Calculated properties

Task: estimate the r²SCAN result for Pt$_{3}$Sc$_{2}$Si$_{2}$ (Pbam).
Answer: width of hyperbolic range 0.02 eV and mean interband ε2 from 800 to 2500 nm 12